Computed values

According to r²SCAN, Gd6Co2Al (Immm) has an elastic constant (C11) of 89.8 GPa, an elastic constant (C12) of 33.2 GPa, an elastic constant (C13) of 34.3 GPa, an elastic constant (C22) of 81.6 GPa, an elastic constant (C23) of 33.7 GPa and an elastic constant (C33) of 61.7 GPa.

At the r²SCAN level, ZnGa3ON3 (P1) shows an elastic constant (C45) of -0.8 GPa, an elastic constant (C46) of 0.0 GPa and an elastic constant (C56) of -1.0 GPa.